Calculations on YSF (R-3m) with PET-OMat-S (machine-learned potential) yield a unit cell volume (hexagonal axes) of 357.0 Å³ and a number of atoms in the cell of 18. Calculations on beta-WSi2 with PBEsol yield a unit-cell volume (9 atoms) of 120.2 Å³. Calculations on Sc6Ru7Ga16 (Fm-3m) with r²SCAN+rVV10 yield a unit cell volume of 1855 Å³, a number of formula units Z of 4 and a volume per atom of 15.99 Å³. Calculations on Cs3PO4 (P2_13) with r²SCAN yield a unit cell volume of 702.7 Å³ and a number of formula units Z of 4. With PET-OMat-S (machine-learned potential), we obtain for W7Cr (C2/m) a conventional cell volume of 250.8 Å³, a number of atoms in the cell of 16 and a volume per atom of 15.68 Å³. With MS2, we obtain for K2WO4 (C2/m) a unit-cell volume (Z = 4) of 514.6 Å³ and a volume per atom of 18.38 Å³. With r²SCAN, we obtain for CsBr2 (C2/m) a volume of the unit cell of 563.7 Å³, a number of atoms in the cell of 12 and a volume per atom of 46.97 Å³. Calculations on Zr4Cu3AuIn4 (P-43m) with r²SCAN yield a volume of the conventional unit cell (Z = 1) of 247.4 Å³ and a volume per atom of 20.62 Å³. Calculations on PtNiCuAl3 (P4mm) with HSE12 yield a unit cell volume (Z = 1) of 78.50 Å³. With PBEsol, we obtain for cubic antiperovskite Ca3GeO (Pm-3m) a volume of the conventional unit cell (Z = 1) of 102.3 Å³. With r²SCAN, we obtain for Al7P4As3 (R3m) a conventional cell volume (hexagonal axes) of 901.9 Å³ and a number of formula units Z of 3. With r²SCAN, we obtain for Sc2SbS (R-3m) a cell volume V (hexagonal axes) of 255.5 Å³ and a number of formula units Z of 3.